Computed values

Task: estimate the DFT (r2SCAN) result for Al4ZnY5 (space group P4/mmm).
Answer: average Y Bader charge 1.37 e, average Zn Bader charge -1.35 e and average Al Bader charge -1.37 e

Task: estimate the r²SCAN+rVV10 result for NaLi2Tl3Br6 (space group C2/m).
Answer: average Na Bader charge 0.87 e, average Li Bader charge 0.92 e, average Tl Bader charge 0.65 e and average Br Bader charge -0.78 e

Task: estimate the r²SCAN+rVV10 result for NaKN (space group C2/m).
Answer: average K Bader charge 0.75 e, average Na Bader charge -0.17 e and average N Bader charge -0.57 e

Task: estimate the r²SCAN+rVV10 result for K2TlCaBr5 (space group Cmc21).
Answer: average K Bader charge 0.85 e, average Tl Bader charge 0.65 e, average Ca Bader charge 1.56 e and average Br Bader charge -0.78 e

Task: estimate the r²SCAN+rVV10 result for C18H2BrClF10 (space group P-1).
Answer: average C Bader charge 0.37 e, average H Bader charge 0.10 e, average Br Bader charge -0.05 e, average Cl Bader charge -0.19 e and average F Bader charge -0.67 e

Q: What does DFT (r2SCAN) give for TaNb6Ge (space group R-3m)?
A: The average Ta Bader charge is -0.12 e, the average Nb Bader charge is 0.20 e and the average Ge Bader charge is -1.06 e.

Q: What does DFT (r2SCAN) give for Rh4Ge3As (space group Pm)?
A: The average Rh Bader charge is -0.34 e, the average Ge Bader charge is 0.43 e and the average As Bader charge is 0.09 e.

Q: What does DFT (r2SCAN) give for HfCo4Ga (space group F-43m)?
A: The average Hf Bader charge is 1.57 e, the average Co Bader charge is -0.39 e and the average Ga Bader charge is 0.00 e.

Q: What does DFT (r2SCAN) give for In2MgSr3 (space group P4/mmm)?
A: The average Sr Bader charge is 1.24 e, the average Mg Bader charge is -0.91 e and the average In Bader charge is -1.40 e.

Q: What does DFT (r2SCAN) give for Ba2ScPd4Sb3 (space group P-4m2)?
A: The average Ba Bader charge is 1.25 e, the average Sc Bader charge is 1.48 e, the average Pd Bader charge is -0.80 e and the average Sb Bader charge is -0.26 e.

Q: What does DFT (r2SCAN) give for In3Pt7 (space group C2/m)?
A: The average Pt Bader charge is -0.46 e and the average In Bader charge is 1.07 e.

Q: What does DFT (r2SCAN) give for Ca3Ag3Al8 (space group Immm)?
A: The average Ca Bader charge is 1.34 e, the average Ag Bader charge is -1.16 e and the average Al Bader charge is -0.07 e.

Task: estimate the r²SCAN+rVV10 result for Ni3Fr2S4 (space group Fmmm).
Answer: average Fr Bader charge 0.80 e, average Ni Bader charge 0.49 e and average S Bader charge -0.77 e

Q: What does DFT (r2SCAN) give for SrNiIrAl5 (space group Imm2)?
A: The average Sr Bader charge is 1.36 e, the average Ni Bader charge is -3.53 e, the average Ir Bader charge is -4.60 e and the average Al Bader charge is 1.35 e.

Task: estimate the DFT (r2SCAN) result for PtCo2Ti3 (space group P4/mmm).
Answer: average Ti Bader charge 1.37 e, average Co Bader charge -1.23 e and average Pt Bader charge -1.66 e

Q: What does DFT (r2SCAN) give for Al2MnTi (space group P4/mmm)?
A: The average Ti Bader charge is 0.98 e, the average Mn Bader charge is -0.53 e and the average Al Bader charge is -0.22 e.